Simulation summary

With DFT-r2SCAN, we obtain for the La-Rh-Au compound La3RhAu2 (space group C2/m) an unscreened Drude plasma frequency ħω_p of 3.35 eV, a smallest principal Drude plasma energy ħω_p of 3.29 eV, a lowest plasmon frequency of 11.23 eV, a localised surface plasmon Q factor (−ε1/ε2) for 633 nm light of 1.2, a solar absorptance of an opaque sample of 39 % and a luminous transmittance T_lum for a 10 nm thin film of 44 %. With DFT-PBEsol, we obtain for Mg2YWO6 (magnesium yttrium tungsten oxide) (space group R3) an E_f of -2.73 eV atom⁻¹. Calculations on the 121Sb Mössbauer spectrum of ZrSb2 (zirconium antimonide) (space group I4/mcm) with DFT-r2SCAN yield an isomeric shift of Sb referred to InSb of -0.02 mm/s, an antimony nuclear quadrupole coupling e²Qq of 8.57 mm/s, a Sb-site Vzz of -19.5 ×10²¹ V/m² and a Sb-site field-gradient asymmetry parameter of 0.81. With r2SCAN+rVV10, we obtain for VOF3 (space group Pc) a dNN(V–O) of 1.61 Å and a dNN(V–F) of 1.73 Å. With r2SCAN's bands fitted to HSE06's (with spin-orbit coupling), we obtain for r-BN (temperature: 300, bands: hse06, carriers: holes, doping: 19) an E_CBM − E_VBM of the bands used (HSE06+SOC) of 5.40 eV. Calculations on CuAl2Ga3O8 (copper aluminum gallium oxide) (space group R3m) with MACE-MPA-0 (machine-learned potential) yield a polycrystalline shear modulus in the Voigt-Reuss-Hill approximation of 76.90 GPa, a polycrystalline Young's modulus (Hill) of 201.9 GPa, a largest normal-mode wavenumber at the simulation cell's Brillouin-zone center of 682.4 cm^-1, a mixing enthalpy with respect to F-43m CuGa5O8 and F-43m CuAl5O8 of 32.58 meV per atom, a polycrystalline Poisson's ratio ν (Hill average) of 0.313 and a longitudinal sound speed in the polycrystalline material of 7.335 km/s. With r2SCAN+rVV10, we obtain for SrPb2Se3 (space group Immm) a me* along b of 0.12 m0, an effective electron mass in the a direction of 0.57 m0 and an electron effective mass along [001] of 0.60 m0. With B3LYP, we obtain for rhombohedral B4C (space group R-3m) a compression modulus of 229 GPa. As measured, B4C (R-3m) has a bulk modulus of 254 GPa (rhombohedral, 298 K). Calculations on NbNiSi2 (space group P4/nmm) with DFT-r2SCAN yield a mean atoms-in-molecules (AIM) charge on Nb of 1.04 e, a mean atoms-in-molecules (AIM) charge on Ni of -0.43 e and a mean atoms-in-molecules (AIM) charge on Si of -0.31 e. Calculations on Na10Be4Si4O17 (space group P-43m) with DFT-r2SCAN yield a position of the strongest Raman peak of 845 cm^-1, an area % of the strongest Raman peak of 43, a scattering efficiency of the strongest Raman line of 20 ×10⁻⁹ per cm per sr, a combined scattering efficiency of all Raman-active modes of 48 ×10⁻⁹ per cm per sr and an average high-frequency dielectric constant ε∞ of 2.45. With r2SCAN with HSE06 band edges, we obtain for phosphorus replacing selenium in TlPt2Se3 (thallium platinum selenide) (space group P-3m1) a trap level Et − Ev (+/0) of 0.06 eV, a trap depth Ec − Et (+/0) of 0.93 eV, a trap level Et − Ev (0/-) of 0.39 eV and a trap depth Ec − Et (0/-) of 0.60 eV. Calculations on C6H4F8N2O6 (space group P-1) (-1.5% uniaxial strain along [100], other dimensions held) with vdW-DF3-opt2 yield a calculated energy gap of 4.28 eV.